HSE06 run on K2Li2CuGaSe4 (No. 72) finished: unit cell volume (40 atoms) = 950.0 Å³
r2SCAN+rVV10 run on CsNi(SCN)3 (No. 14) finished: volume of the conventional unit cell (Z = 4) = 892.8 Å³
r2SCAN+rVV10 run on Cu2HgI3Br (Cm) finished: unit cell volume = 435.4 Å³, number of atoms in the cell = 14
PBE run on CsRbTi4C2P2 (No. 107) finished: cell volume = 489.5 Å³, number of formula units Z = 2
PET-OMat-S (machine-learned potential) run on In3GaN4 (No. 160) finished: unit cell volume (hexagonal axes) = 360.4 Å³, number of formula units Z = 3
r2SCAN run on LiSr6Ga6TaO18 (No. 148) finished: unit cell volume (hexagonal axes, 96 atoms) = 1365 Å³
r2SCAN run on TiTa3 (No. 225) finished: volume of the unit cell = 285.8 Å³, number of atoms in the cell = 16, volume per atom = 17.86 Å³
r2SCAN run on Ba2ZnO3 (No. 15) finished: unit cell volume (48 atoms) = 835.7 Å³
r2SCAN+rVV10 run on CsLuGeSe3 (No. 11) finished: unit cell volume (Z = 2) = 374.0 Å³
PBE run on VW2Si4Ge2 (No. 8) finished: conventional cell volume = 253.4 Å³, number of atoms in the cell = 18, volume per atom = 14.08 Å³
r2SCAN run on Fe7Sb (No. 229) finished: volume of the conventional unit cell = 206.6 Å³, number of formula units Z = 2
r2SCAN+U run on Zn2Fe3CrO8 (No. 166) finished: conventional cell volume (hexagonal axes) = 447.3 Å³, number of formula units Z = 3
LC-ωPBE run on GeO (germanium monoxide) (No. 198) finished: unit cell volume (Z = 4) = 111.3 Å³
r2SCAN run on Zr3Co8In (P3m1) finished: cell volume = 167.2 Å³, number of formula units Z = 1
PBEsol+U run on Pb2BiNbO6 (No. 123) finished: unit cell volume = 149.8 Å³, number of atoms in the cell = 10
r2SCAN run on RaMg2FeH8 (No. 164) finished: unit cell volume (Z = 1) = 128.4 Å³